Calculated properties

| Formula | observed | Method | Remark | Result |
|---|---|---|---|---|
| HfZn2 on Si(111) | - | r2SCAN with HSE06 band edges | this method failed its lab check | electron barrier 0.44 eV; hole barrier 0.68 eV |
| amorphous Ti0.9Hf0.1O1.22N0.52 on GaN | - | r2SCAN with hybrid band edges | a learned potential made the glass; this method failed a lab check: barrier for electrons | electron barrier 0.082 eV |
| Sc on SiGe(110) | - | r2SCAN with HSE06 band edges | - | electron barrier 0.458 eV; hole barrier 0.576 eV |
| oP$_{10}$-CrB$_{4}$ (100) contact on orthorhombic AlO$_{2}$H (100) | - | r2SCAN+rVV10 with HSE06 band edges | this method failed a lab check: a barrier's change between two metals on one substrate | electron barrier 2.83 eV; hole barrier 5.02 eV |
| β-Ta$_{2}$N (11$\bar{2}$$\bar{1}$) contact on trigonal La$_{2}$O$_{2}$Se (0001) | - | r2SCAN+rVV10 with HSE06 band edges | this method failed a lab check: a barrier's change between two metals on one substrate | electron barrier 0.55 eV; hole barrier 2.72 eV |
| tetragonal Ta$_{3}$B$_{2}$ (100) contact on cubic Li$_{2}$Te (110) | - | r2SCAN+rVV10 with HSE06 band edges | this method failed a lab check: a barrier's change between two metals on one substrate | electron barrier 1.03 eV; hole barrier 1.89 eV |
| hexagonal Tb (0001) contact on orthorhombic Zn$_{2}$SnO$_{4}$ (011) [spinel (111)], lattice match 2 | - | r2SCAN+rVV10 with HSE06 band edges | this method failed a lab check: a barrier's change between two metals on one substrate; 4f levels left out | electron barrier 0.248 eV; hole barrier 2.57 eV |
| single-layer WSSe (Se side down)/Ti (11$\bar{2}$0) | - | r2SCAN+rVV10 with HSE06 band edges | this method failed a lab check: a barrier's change between two contacts, against spectra | electron barrier 0.660 eV; hole barrier 1.27 eV |
| L12 CuAu$_{3}$ (111) contact on rhombohedral ZnGeO$_{3}$ (0001) | - | r2SCAN+rVV10 with HSE06 band edges | this method failed a lab check: a barrier's change between two metals on one substrate | electron barrier 1.74 eV; hole barrier 2.73 eV |
| Ga (010)–Ta$_{2}$O$_{5}$ (100) (B-type pentoxide type) interface | - | r2SCAN+rVV10 with HSE06 band edges | - | electron barrier 0.54 eV |
| Bi on ZnSe(001) | Bi on ZnSe: Schottky barrier for electrons = 1.14 eV (300 K, n-type; average where reported values spread) | r2SCAN with HSE06 band edges | this method failed a lab check: a barrier's change between two contacts on one III–V crystal; this method failed a lab check: a barrier's change between two nitrides or other such compounds on Si or Ge | electron barrier 1.30 eV; hole barrier 0.993 eV |
| Mg on an InAs (001) substrate | - | r2SCAN with HSE06 band edges | this method failed a lab check: a barrier's change between two contacts on one III–V crystal; this method failed a lab check: a barrier's change between two nitrides or other such compounds on Si or Ge | electron barrier -0.723 eV; hole barrier 0.973 eV |
| Rh on InGaAs2(110) | - | r2SCAN with HSE06 band edges | this method failed a lab check: a barrier's change between two contacts on one III–V crystal; this method failed a lab check: a barrier's change between two nitrides or other such compounds on Si or Ge | electron barrier 0.00177 eV; hole barrier 0.517 eV |
| cubic ScAl$_{3}$ (100) contact on orthorhombic Sb$_{2}$S$_{3}$ (100) | - | r2SCAN+rVV10 with HSE06 band edges | this method failed a lab check: a barrier's change between two metals on one substrate | electron barrier 0.74 eV; hole barrier 1.04 eV |
| tetragonal CuAl$_{2}$ (211) contact on cubic ZnS (100) | - | r2SCAN+rVV10 with HSE06 band edges | this method failed a lab check: a barrier's change between two metals on one substrate | electron barrier 1.35 eV; hole barrier 2.06 eV |
| P4/mbm Mo3B2(110) on P-3m1 MgO2H2(0001) | - | r2SCAN+rVV10 with HSE06 band edges | this method failed a lab check: a barrier's change between two metals on one substrate | electron barrier 2.42 eV; hole barrier 4.12 eV |